With DFT (PBEsol), we obtain for Mg2V2O7 (C2/m) a harmonic mean of the directional hole effective masses of 1.971 m0, a Voigt–Reuss–Hill shear modulus of 44.32 GPa, a Young's modulus (Voigt–Reuss–Hill average) of 117.6 GPa, a νH of 0.327 and a longitudinal sound velocity vl (polycrystalline) of 7.239 km/s.
Calculations on KSr2Nb3O10 (P4/mmm) with r2SCAN meta-GGA (remark: doubtful) yield a harmonic mean of the directional hole effective masses of 2.210 m0.
In experiments on BiSbTe3 (R-3m), the hole mass is 0.14 m_e (single crystal, cyclotron mass, field normal to sample surface, p-type metallic sample, Shubnikov-de Haas oscillations). With DFT (PBEsol), we obtain for BiSbTe3 (P2/m) (remark: doubtful: the gap is so narrow that the bands may be inverted) a harmonic mean of the directional hole effective masses of 0.121 m0.
With r2SCAN meta-GGA, we obtain for CaHg2Zn2Te5 (R3m) a harmonic mean of the directional hole effective masses of 0.271 m0.
With LDA (VWN), we obtain for YScTl2S4 (P2/m) a harmonic mean of the directional hole effective masses of 0.325 m0.
With r2SCAN meta-GGA, we obtain for LaMnNbO6 (P312) a harmonic mean of the directional hole effective masses of 1.962 m0 and a largest on-site spin moment of 2.640 μB.
With r2SCAN meta-GGA, we obtain for Ca2PdH4 (I4/mmm) a harmonic mean of the directional hole effective masses of 0.790 m0.
Calculations on Cu2ZnSiSSe3 (Cm) with DFT-LDA yield a harmonic mean of the directional hole effective masses of 0.258 m0.
With TASK, we obtain for AsCl5 (C2/m) (at 2 GPa) (remark: doubtful) a harmonic mean of the directional hole effective masses of 1.360 m0.
Calculations on KAgC2N2 (R-3m) with TASK yield a harmonic mean of the directional hole effective masses of 3.643 m0.
With r2SCAN+rVV10, we obtain for AcLuTe3 (Cmcm) a harmonic mean of the directional hole effective masses of 0.354 m0.
Calculations on YAuO2 (P63/mmc) (uniaxial strain ε = +1.5% along [11-20]) with AM05 yield a harmonic mean of the directional hole effective masses of 0.795 m0.
With r2SCAN+D3(BJ)-ATM, we obtain for Ga2SeSTe (Cc) (remark: doubtful) a harmonic mean of the directional hole effective masses of 0.552 m0.
With DFT (PBEsol), we obtain for YTaN2O (P4mm) (remark: doubtful: it relaxed to a cell whose proportions differ from the given one's by over 8%) a harmonic mean of the directional hole effective masses of 0.420 m0.
With HLE17, we obtain for MgHg3SeSTe2 (Pm) a harmonic mean of the directional hole effective masses of 0.139 m0.
Calculations on Ag2InBS4 (I-4) with AM05 yield a harmonic mean of the directional hole effective masses of 0.762 m0.
Calculations on ScSeF (P4/nmm) with DFT (PBEsol) yield a harmonic mean of the directional hole effective masses of 0.430 m0, a Voigt–Reuss–Hill shear modulus of 56.85 GPa, a Young's modulus (Voigt–Reuss–Hill average) of 145.9 GPa, an elastic stiffness coefficient c11 of 179.9 GPa and an elastic stiffness coefficient c12 of 91.12 GPa.
With r2SCAN+rVV10, we obtain for ZrO2 (Pnma) (remark: doubtful) a harmonic mean of the directional hole effective masses of 3.493 m0.
With r2SCAN meta-GGA, we obtain for LuInB2O6 (R-3) a harmonic mean of the directional hole effective masses of 1.520 m0.
With DFT (PBEsol), we obtain for HgZn4SeTe4 (Cm) a harmonic mean of the directional hole effective masses of 0.381 m0.
Calculations on Mg2Zn2SnGeO8 (C2/m) with r2SCAN meta-GGA (remark: doubtful) yield a harmonic mean of the directional hole effective masses of 1.755 m0.
With PBEsol+D3(BJ), we obtain for CuNCO (Cmcm) a harmonic mean of the directional hole effective masses of 1.060 m0.
Calculations on Cd5OTe4 (I-4m2) (under 1.5 GPa pressure) with r2SCAN meta-GGA yield a harmonic mean of the directional hole effective masses of 0.691 m0.
With rVV10, we obtain for C7H11NO5 (P-1) (+1% uniaxial strain along [010]) (remark: doubtful) a harmonic mean of the directional hole effective masses of 7.016 m0.